Computed values

Formula & Symmetry & Functional & Result \\
\hline
BaGdSb & I4/mmm & DFT (PBE) & unit cell volume 440.5 Å³; number of atoms in the cell 12 \\
Mg5Cd3S8 & Cmm2 & PET-MAD-S 1.6 (machine-learned potential) & unit-cell volume 756.9 Å³; number of formula units Z 2 \\
NbMo₂Pt₂Si₆ & Cm & PET-OMat-S (machine-learned potential) & volume of the unit cell (Z = 2) 322.0 Å³ \\
B2 NiAl & - & r2SCAN meta-GGA & volume of the conventional unit cell 23.48 Å³; number of atoms in the cell 2; volume per atom 11.74 Å³ \\
MoSb & P6̄m2 & r2SCAN meta-GGA & cell volume (Z = 1) 39.48 Å³ \\
Mg2Zn2S3Se & P4/mmm & rMS-RPBEl & cell volume V 144.8 Å³; number of formula units Z 1 \\
BaRu₂Ga₅ & Immm & r2SCAN meta-GGA & volume of the unit cell 335.5 Å³; number of formula units Z 2 \\
ZrAs₂O₆F₂ & P3̄m1 & HSE06+D3 & unit-cell volume 170.1 Å³; number of atoms in the cell 11 \\
CaAgBi & P6₃mc & vdW-DF3-opt2 & unit cell volume 157.1 Å³; number of formula units Z 2 \\
CdSn2Br6 & C2/m & SCAN+rVV10 & unit cell volume 542.4 Å³; number of atoms in the cell 18; volume per atom 30.13 Å³ \\
orthorhombic Cd₂SnO₄ & - & r2SCAN meta-GGA & cell volume 177.5 Å³; number of atoms in the cell 14 \\
CuAlGe & F4̄3m & PET-OMAD-S (machine-learned potential) & volume of the conventional unit cell 197.6 Å³; number of formula units Z 4 \\